Computed values

With r²SCAN, we obtain for NiNdSi2 (Cmcm) a volume of 17.2 Å³/atom.
With GGA-PBE, we obtain for Al2Os5Ta5Li4 (I-42m) a total magnetic moment per atom of 0.00 Bohr magnetons per atom.
Calculations on Ir4BaSb12 (Im-3) with r²SCAN yield a volume of 24.7 Å³/atom.
Calculations on AgLaBaCl6 (P-6) with PBEsol, of the electrons alone yield an index of refraction of 1.993 and a double refraction of 0.034.
With r²SCAN, we obtain for La2Au3Sb (Pmm2) a ρ of 10.64 g cm⁻³, a cohesive energy (E_coh) of 4.41 eV/atom and a density of states at the Fermi energy of 0.45 per eV per atom.
With r²SCAN, we obtain for YbOs2P2 (I4/mmm) a room-temperature resistivity of 12.3 μΩ cm.
With GFN1-xTB (tight binding), we obtain for wurtzite BP (P63mc) (at 6 GPa) a computed band gap E_g of 2.58 eV. Experimentally, BP (adamantine, F-43m) at ambient pressure has a band gap of 2.0 eV (300 K).
With PET-MAD-S 1.6 (machine-learned potential), we obtain for MAX-phase AlTi2N (-3% equibiaxial strain in (0001)) a total energy per atom referenced to zero strain of 20.17 meV per atom and an average in-plane stress (tensile positive) of -8.895 GPa.
With vdW-DF-C09, we obtain for PtHfSi (F-43m) an elastic stiffness coefficient c44 of 87.31 GPa, a Poisson's ratio from the Hill-averaged bulk and shear moduli of 0.328, a polycrystalline longitudinal sound velocity of 4.816 km s⁻¹, a transverse wave speed c_T in a polycrystalline solid of 2.439 km s⁻¹ and a Debye temperature from elastic constants of 307.6 K.
With r²SCAN, we obtain for Mo3Ti (P4/mmm) a room-temperature resistivity of 7.8 μΩ cm.
With PET-OMAD-S (machine-learned potential), we obtain for InKSe2 (I4/mcm) a G_Hill of 12.48 GPa, a Young's modulus (Voigt–Reuss–Hill average) of 31.42 GPa, an elastic stiffness coefficient c11 of 37.19 GPa, an elastic stiffness coefficient c12 of 10.35 GPa, an elastic stiffness coefficient c13 of 8.95 GPa and an elastic stiffness coefficient c33 of 71.69 GPa.
With GGA-PBE, we obtain for Al3Zr4 (P6/mmm) a volume of 19.8 Å³/atom.
With r²SCAN, we obtain for WRb2O4 (Fddd) a formation enthalpy of -2.35 eV/atom.
Calculations on ordered GeAs0.5P0.5 (Pnma) with HSE yield a computed smallest valence-to-conduction band separation at the same k-point of 0.40 eV.
With GLLB-SC, we obtain for rock-salt SrS (Fm-3m) (+3% shear strain between [001] and [110]) a hole effective mass (harmonic mean over directions) of 0.701 m0.
Calculations on Sn2NaCsO3 (R32) with HSE yield a computed smallest valence-to-conduction band separation at the same k-point of 2.39 eV.